Calculated properties

compound; space group; theory; unit-cell volume (20 atoms) [Å³]; volume per atom [Å³]
Sr5Te3SSe; Cm; DFT (PBEsol); 655.3; 32.76